crystal, space group, method, result
TiWO4, #65, r2SCAN+U, unit-cell volume 132.5 Å³; number of formula units Z 2
PtAuAg10, #8, EAM (force field), unit-cell volume (24 atoms) 402.3 Å³